Calculated properties

When triclinic Ba4TiN4 in P-1 is calculated with r²SCAN, the average electron effective mass is 0.91 m_0.
When monoclinic TlPbPS4 in P2_1/m is calculated with r2SCAN+rVV10, the EFG V_zz (Tl) is 4.41 ×10²¹ V/m², the EFG asymmetry parameter η at the Tl site is 0.86, the EFG V_zz (Pb) is 17.1 ×10²¹ V/m², the EFG asymmetry parameter η at the Pb site is 0.59, the EFG V_zz (P) is 0.67 ×10²¹ V/m² and the EFG asymmetry parameter η at the P site is 0.59.
We ran r²SCAN on V4CrFe in P4/mmm and found that its bare Drude plasma energy is 5.15 eV, its lowest principal unscreened plasma frequency is 3.90 eV, its lowest plasmon excitation energy is 10.72 eV, its solar absorptivity of the opaque material is 37 %, its light transmittance τ_v of a 10 nm layer is 16 % and its spectral width of the hyperbolic regime is 0.00 eV.
We ran r²SCAN on orthorhombic V12AuGe3 in Pmmm and found that its ΔH_f is -0.31 eV atom⁻¹.
When CsHfCl14 in P1 is calculated with r2SCAN+rVV10, the hole effective mass at 11° from the b axis is 7.3 m_0, the m_h at 20° to [100] is 21 m_0 and the hole mass 7° off the ab-plane normal is 48 m_0.
When monoclinic Pb(NH3)2Cl2 in C2/m is calculated with r2SCAN+rVV10 (remark: has imaginary modes; without LO-TO splitting), the highest optical phonon frequency at Γ is 3511 1/cm.
When Cd at the Sb position (CdSb) (site 1 of 2) in rhombohedral GeSb2Te4 in R3m (1 in every 8 substituted) is calculated with vdW-DF-cx, the calculated maximum bandgap in the neighbourhood of the Fermi energy is 0.227 eV and the calculated occupied-unoccupied gap is 0.000 eV.
We ran r²SCAN on rhombohedral FeRh2Pd in R-3m and found that its iron site moment is 3.25 Bohr magnetons, its rhodium site moment is 0.50 Bohr magnetons and its palladium site moment is 0.09 Bohr magnetons.
When tetragonal ordered Rb2S0.5Se0.5 in P4/mmm (+1% equibiaxial strain in (001), other strain components zero) is calculated with r²SCAN, the lowest q = 0 optical phonon frequency ν_opt (minus sign if imaginary) is 47.15 1/cm, the mean electronic dielectric constant ε_∞ is 3.033, the directionally averaged long-wavelength refractive index is 1.742 and the double refraction (n_e − n_o) is 0.000.
When electrons in tetragonal La2ReO5 in I4/m is calculated with r2SCAN with spin–orbit coupling (remark: The undoped crystal's own electrons and holes change the coefficient by 10 μV/K or more up to 10¹⁹ per cm³ at 900 K, and the second set's often at heavier doping and lower temperature too. Those values, of which some even have their sign reversed, hang on the gap, and on giving electrons and holes the same relaxation time. r2SCAN usually makes a gap too narrow. HSE06 gives these bands a gap of 1.98 eV), the largest ratio of power factor to scattering time at room temperature is 8.4 ×10¹⁰ W/(m K² s), the largest ratio of power factor to scattering time at 600 K is 7.2 ×10¹⁰ W/(m K² s) and the largest ratio of power factor to scattering time at 900 K is 7.6 ×10¹⁰ W/(m K² s).
We ran PBE0 on zinc-blende BeS in F-43m (on the r2SCAN structure) and found that its calculated energy band gap is 4.80 eV. When BeS (F-43m) is measured, the band gap is 5.5 eV.
When tetragonal ErFe4Ge2 in P4_2/mnm is calculated with r²SCAN (remark: 4f moments left out), the log-log slope of magnetic moment versus volume is 0.71 and the bulk modulus of elasticity is 124 GPa.
We ran r²SCAN on YSc3Ag2 in Pmc21 and found that its ⟨q_Bader⟩(Y) is 1.42 e, its ⟨q_Bader⟩(Sc) is 1.34 e and its ⟨q_Bader⟩(Ag) is -2.72 e.
When a Be-site vacancy (VBe) in tetragonal MgBeS2 in I-42d is calculated with r2SCAN with HSE06 band edges (remark: further charges may be stable), the zero-phonon line for electron capture in charge state -1 is 1.96 eV, the relaxation energy for electron capture in charge state -1 is 0.51 eV, the mean phonon energy of the q → q − 1 electron-capture transition with q = -1 is 46 meV, the lower bound on the Huang–Rhys factor S for electron capture in charge state -1 is 11.1, the classical NMP barrier (e⁻ capture, initial charge state -1) is 1.02 eV and the PL peak position for radiative electron capture by the -1 charge state is 1.45 eV.
When KMgNpTe3 in P21/m is calculated with r2SCAN+rVV10 shifted to the HSE06 gap, the calculated blueshift of the absorption onset from the bandgap is 0.15 eV, the energy at which direct absorption first reaches 10 per micrometre is 2.52 eV, the α_direct at λ = 589 nm is 0.72 per μm and the photovoltaic efficiency limit of a 0.5 μm film from direct optical transitions is 18.6 %.
When Au7Ga2 in P-62m is calculated with r²SCAN, the density of states at the Fermi level with spin-orbit coupling is 0.23 per eV per atom.
When FeP2O7 in P21 is calculated with r2SCAN+U, the volume is 13.6 Å^3/atom.
When orthorhombic La3Ru2Ga9 in Immm is calculated with r²SCAN, the 5d orbital population per La atom (occupied states) is 2.3, the occupied La 5d band center relative to the Fermi level is -2.58 eV, the 4f orbital population per La atom (occupied states) is 0.2, the occupied La 4f band center relative to the Fermi level is -1.68 eV, the 4d orbital population per Ru atom (occupied states) is 7.4 and the occupied Ru 4d band center relative to the Fermi level is -1.97 eV.
When Cu2AsTeSe2 in Cmc21 is calculated with r²SCAN, the mean imaginary part of the interband dielectric function from 800 to 2500 nm is 9.7.
When monoclinic In2SnGeS4 in P2/m is calculated with PET-OMat-S (machine-learned potential), the Voigt–Reuss–Hill shear modulus is 20.62 GPa, the Young's modulus (Voigt–Reuss–Hill average) is 55.23 GPa, the Hill-averaged Poisson ratio is 0.339, the aggregate compressional wave velocity V_P is 4.117 km s⁻¹, the polycrystalline transverse sound velocity is 2.031 km s⁻¹ and the θ_D from the mean sound velocity is 239.4 K.
When monoclinic Na2Tl3AgCl6 in C2/m is calculated with r2SCAN+rVV10 shifted to the HSE06 gap, the refractive index at 589 nm for light polarized along b is 2.01, the n_a(589 nm) is 2.02 and the RI (λ = 589 nm, ⊥ ab plane) is 2.08.
We ran r²SCAN on lanthanum impurity on the Si site at the Si(001)/SiO2 interface, structural model including a dimer (sheet concentration of 0.42×10¹⁴ atoms/cm²) (remark: an idealized interface; this method failed its lab check) and found that its dopant segregation energy (interface minus Si bulk) is -3.03 eV.
We ran r2SCAN+rVV10 on triclinic C20H8CoN6S8 in P-1 and found that its single-crystal elastic constant C44 is 6.7 GPa, its single-crystal elastic constant C55 is 11.1 GPa, its single-crystal elastic constant C66 is 4.9 GPa, its single-crystal elastic constant C14 is 2.3 GPa, its single-crystal elastic constant C15 is -0.5 GPa and its single-crystal elastic constant C16 is -3.9 GPa.
When monoclinic TmHfF7 in P2_1 is calculated with HSE (remark: 4f levels left out), the calculated energy band gap is 9.18 eV.